Q: What does r2SCAN+rVV10 give for MgO(100) on RuO₂(100) (remark: an idealized interface; this method failed its lab check)?
A: The frozen-ion A/C of the interface is 1.1 m²/F and the ΔEOT (frozen ions) is 0.4 Å.

Q: What does r2SCAN+rVV10 give for SiC₂N₄(100) (distorted by relaxation) on WN(101̄0) (remark: an idealized interface; this method failed its lab check)?
A: The frozen-ion A/C of the interface is -1.6 m²/F and the ΔEOT (frozen ions) is -0.6 Å.

Task: estimate the r2SCAN+rVV10 result for Pnma SrHfO3(001) on Fm-3m Ni(110) (remark: an idealized interface; this method failed its lab check).
Answer: frozen-ion A/C of the interface -1.3 m²/F and ΔEOT (frozen ions) -0.4 Å